r2SCAN gives Y₂FeCrO₆ (P2₁/c, monoclinic) a volume of the conventional unit cell of 221.4 Å³, a number of atoms in the cell of 20 and a volume per atom of 11.07 Å³. r2SCAN predicts that Th₁₆Au₁₅In₁₆ (I-43m, cubic) has a volume of the unit cell (94 atoms) of 2592 Å³. PBEsol predicts that Na₂SiO₃ (Cmc2₁, orthorhombic) has a volume of the conventional unit cell (24 atoms) of 308.5 Å³. PET-OMat-S (machine-learned potential) predicts that tetragonal BaTiO₃ (P4mm, tetragonal) has a cell volume (Z = 1) of 67.60 Å³. r²SCAN+rVV10 predicts that Ga₂AlAsSe₃ (Cm, monoclinic) has a volume of the unit cell of 332.9 Å³ and a number of atoms in the cell of 14. r²SCAN+rVV10 predicts that RbMgI₃ (Pnma, orthorhombic) has a cell volume of 740.4 Å³, a number of atoms in the cell of 20 and a volume per atom of 37.02 Å³. PBEsol predicts that Sc₂Ga₂AlN₅ (R3m, rhombohedral) has a cell volume (hexagonal axes) of 369.5 Å³ and a number of atoms in the cell of 30. r2SCAN predicts that HfSnO₄ (I4₁/a, tetragonal) has a volume of the conventional unit cell (Z = 4) of 271.7 Å³. HSEsol predicts that CaSc2Se4 (P2/m) has a unit cell volume of 172.9 Å³ and a number of formula units Z of 1. PET-OMat-S (machine-learned potential) gives K₂Hg₃Ge₂Te₈ (C2, monoclinic) a cell volume V (Z = 2) of 1167 Å³ and a volume per atom of 38.91 Å³. HSE06 predicts that CsRbH₂I₄ (I422, tetragonal) has a conventional cell volume of 671.0 Å³ and a number of formula units Z of 2. r²SCAN+rVV10 gives HfNbMoN3 (P312) a conventional cell volume (Z = 2) of 129.8 Å³. MACE-MPA-0 (machine-learned potential) predicts that M-type LuTaO4 (C2/c) has a unit cell volume (24 atoms) of 288.0 Å³. HSEsol predicts that InAl₄N₂As₃ (R3m, rhombohedral) has a unit cell volume (hexagonal axes) of 543.8 Å³ and a number of atoms in the cell of 30. PET-MAD-S 1.6 (machine-learned potential) predicts that W3Re (P2/m) has a volume of the unit cell of 62.42 Å³, a number of atoms in the cell of 4 and a volume per atom of 15.61 Å³. PET-OMat-S (machine-learned potential) gives Ru₅Ni₃Ag₂ (Cmmm, orthorhombic) a unit-cell volume (Z = 2) of 272.9 Å³. PBEsol gives RbNaSn₂Cl₆ (R3, rhombohedral) a volume of the unit cell (hexagonal axes) of 922.4 Å³ and a number of formula units Z of 3. r2SCAN gives CuRhVO₆ (P-42₁m, tetragonal) a cell volume of 178.9 Å³, a number of atoms in the cell of 18 and a volume per atom of 9.940 Å³. r2SCAN predicts that ScAgAu₂Al₂ (P-3m1, trigonal) has a volume of the unit cell (6 atoms) of 104.2 Å³ and a volume per atom of 17.36 Å³. HSE06 gives Ni₆CoSb (P-6m2, hexagonal) a unit cell volume of 96.00 Å³ and a number of formula units Z of 1. PBEsol gives GdAuAl₃ (I4mm, tetragonal) a cell volume (Z = 2) of 193.8 Å³. r²SCAN+rVV10 predicts that SrPb₂P₂ (R-3m, rhombohedral) has a unit cell volume (hexagonal axes, Z = 3) of 425.1 Å³. PET-MAD-S 1.6 (machine-learned potential) predicts that VRh₇ (Fm-3m, cubic) has a unit cell volume of 433.7 Å³, a number of atoms in the cell of 32 and a volume per atom of 13.55 Å³. optPBE-vdW predicts that Pt₈SbP₂ (C2/m, monoclinic) has a cell volume of 369.1 Å³, a number of atoms in the cell of 22 and a volume per atom of 16.78 Å³. optB86b-vdW gives Ta₃MoSe₈ (Pm, monoclinic) a unit cell volume (Z = 1) of 258.1 Å³. r²SCAN+rVV10 gives Tl₂SbCl₆ (Fm-3m, cubic) a cell volume V of 976.0 Å³ and a number of formula units Z of 4. PBE+SOC predicts that LaIn₃ (Pm-3m, cubic) has a cell volume V of 110.2 Å³, a number of formula units Z of 1 and a volume per atom of 27.54 Å³. PBE+D3(BJ) gives WMoS4 (P-6m2) a unit cell volume of 104.0 Å³, a number of atoms in the cell of 6 and a volume per atom of 17.33 Å³. r²SCAN+rVV10 predicts that Gd₂SnO₄ (P2₁/c, monoclinic) has a unit-cell volume (Z = 4) of 433.7 Å³. r²SCAN+rVV10 predicts that MgNpBr6 (C2/m) has a conventional cell volume of 499.7 Å³ and a number of formula units Z of 2. AM05 predicts that AgSn₅ (Cmmm, orthorhombic) has a volume of the conventional unit cell (12 atoms) of 296.1 Å³. r2SCAN predicts that MgAg2Zn2Ga2 (C2/m) has a volume of the unit cell of 234.1 Å³ and a number of formula units Z of 2.